Computed values

r2SCAN+rVV10 predicts that K3Ac2NpS6 [C2/m] has a formation energy of -2.1 eV per atom.
r2SCAN meta-GGA predicts that CuO5Se [P2_1/c] has a formation energy of -0.5 eV per atom.
r2SCAN+rVV10 gives C4H12N2O13Sr2 [P-1] a formation energy of -1.1 eV per atom.
r2SCAN meta-GGA predicts that CoMn3P12Th [R-3] has a formation energy of -0.5 eV per atom.
r2SCAN meta-GGA gives ordered Ge1.5Si1.5N4 [C2] (remark: doubtful: two programs disagree under PBEsol) a formation energy of -0.7 eV per atom.
r2SCAN meta-GGA gives RhZr4 [Cc] a formation energy of -0.3 eV per atom.
r2SCAN meta-GGA gives Ca2MgBiAs [Cmc21] a formation energy of -1.1 eV per atom.
r2SCAN+rVV10 gives beryllium nitride [P6_3/mmc] a formation energy of -1.2 eV per atom. Measurements on it find a formation enthalpy of -136.5 kcal/mol (β, hexagonal, 298 K).
r2SCAN meta-GGA predicts that AsMgSb3Sn3 [P4mm] has a formation energy of 0.0 eV per atom.
r2SCAN meta-GGA predicts that Sc7In [Fm-3m] has a formation energy of -0.1 eV per atom.
optB86b-vdW gives tin(II) telluride [Cmcm] a formation energy of -0.3 eV per atom. Measurements on SnTe (Fm-3m) find a formation enthalpy of -59.4 kJ/mol.
r2SCAN+rVV10 gives C4H7KO6 [Cc] a formation energy of -1.0 eV per atom.
r2SCANh gives AuI [P42/ncm] a formation energy of -0.1 eV per atom. In the lab, it shows a formation enthalpy of 0.2 kcal/mol, or 0.0043 eV/atom (298 K).
r2SCAN+rVV10 gives Ba2SbTe5 [I4mm] a formation energy of -1.0 eV per atom.
r2SCAN meta-GGA gives CrPt12Rh3 [P4/mmm] a formation energy of -0.1 eV per atom.
MACE-MPA-0 (a learned potential that was trained on PBE), at its own relaxed structure and not DFT's predicts that Cr5Si3 [I4/mcm] has a formation energy of -0.3 eV per atom. Experimentally, it has a formation enthalpy of -270 kJ/mol.
r2SCAN+rVV10 predicts that Al2S4Ti [R3m] has a formation energy of -1.3 eV per atom.
PET-OMat-S (machine-learned potential) predicts that In3Ga2As5 [R3m] has a formation energy of -0.2 eV per atom.
r2SCAN meta-GGA gives AuBi2Pd8 [C2/m] a formation energy of -0.2 eV per atom.
r2SCAN meta-GGA gives La2O6PuRb2 [C2/m] a formation energy of -3.0 eV per atom.
r2SCAN meta-GGA predicts that Mo3B2C [Cmmm] has a formation energy of -0.3 eV per atom.
r2SCAN+D4 predicts that antimony(III) telluride [C2/m] has a formation energy of -0.1 eV per atom. In experiments on Sb2Te3 (rhombohedral, R-3m), the formation enthalpy is -56.5 kJ/mol (298 K).
rev-vdW-DF2 predicts that ordered GeS0.5Te1.5 [P-3m1] has a formation energy of 0.0 eV per atom.
r2SCAN+rVV10 gives K2Pa2Se5 [Cmce] a formation energy of -1.7 eV per atom.